First-principles data

## KTaO3 (Pm-3m)
r2SCAN results
net magnetic moment: 0.00 μB/atom

## Pt2Bi3 (P63/mmc), (11-20) surface
r2SCAN results
work function: 4.20 eV

## CsLi₂BiI₆ (R3̄, No. 148)
r2SCAN shifted to the HSE06 gap + SOC results
refractive index at long wavelengths: 2.12
electronic permittivity: 4.49
refractive index at 589 nm: 2.38
birefringence at long wavelengths: 0.080
birefringence at 589 nm: 0.155
onset of direct absorption at 1 per μm: 2.62 eV

## Li₄FeSiO₆ (C2, No. 5)
r2SCAN+U results
formation energy: -2.29 eV/atom

## LiTlTcCl₆ (P3̄1c, No. 163)
r2SCAN+rVV10 results
mean Bader charge (Li): 0.91 e
mean Bader charge (Tl): 0.81 e
mean Bader charge (Tc): 1.73 e
mean Bader charge (Cl): -0.57 e

## LaYTa2O8 (C2)
r2SCAN results
volume: 13.0 Å³/atom

## ScPtGa₂ (Cmcm, No. 63)
r2SCAN results
electrons per atom (filled shells, Sc 3d): 1.8
band centre from the Fermi level (filled shells, Sc 3d): -2.15 eV
electrons per atom (filled shells, Pt 5d): 8.9
band centre from the Fermi level (filled shells, Pt 5d): -3.95 eV
electrons per atom (filled shells, Ga 4s): 1.1
band centre from the Fermi level (filled shells, Ga 4s): -7.08 eV

## NaGaAs (C2/m, No. 12)
rVV10 results
volume: 24.2 Å³/atom

## ZrIrCu(100) surface (Cmcm, No. 63), slab thickness = 4.2 Å
r2SCAN+SOC results
density of states within about 0.2 eV of the Fermi level: 0.625 states/eV per atom

## ScAgSe₂ (P3̄m1, No. 164), Cd dopant on an Ag site, 1 of 9 replaced
LAK results
calculated widest gap near the Fermi level: 1.177 eV
calculated gap between filled and empty levels: 0.000 eV

## ScAu₃ (Pmmn, No. 59)
PBEsol + SOC results
resistivity rise at 300 K: 0.35 % per K
resistivity at 77 K: 3.5 μΩ cm
resistivity of 8nm wire along best of three axes at 300 K: 29 μΩ cm
current weighted mean free path at 300 K: 11 nm
Drude lifetime at 300 K: 15 fs
electronic thermal conductivity by Wiedemann Franz at 300 K: 41 W/(m K)

## PbCuF₆ (P1̄, No. 2)
r2SCAN results
energy above hull: 0.0 meV/atom
cohesive energy: 3.49 eV/atom
density: 5.79 g/cm³
formation energy with spin-orbit coupling: -1.954 eV/atom

## La6IrO12 (R-3), +3% biaxial strain in the (0001) plane
PBEsol results
volume: 16.2 Å³/atom

## K₁₀O₃I₄ (I4/mmm, No. 139)
r2SCAN+rVV10 results
mean electron effective mass: 0.36 m_e

## La₂Lu₂Si₂O (I4/mmm, No. 139)
r2SCAN results
density: 7.193 g/cm³
mean distance to the nearest neighbour: 2.626 Å
lattice constant a: 4.471 Å
lattice constant c: 16.16 Å
mean distance from Si to its 9 nearest neighbours: 3.148 Å

## Ge₃As₂Se₆(0001) surface (R3̄m, No. 166)
band alignment in G0W0 (on r2SCAN's bands) results
remark: the crystal distorts in a learned potential
surface ionisation energy by G0W0: 5.22 eV
surface electron affinity by G0W0 at the most stable face: 4.72 eV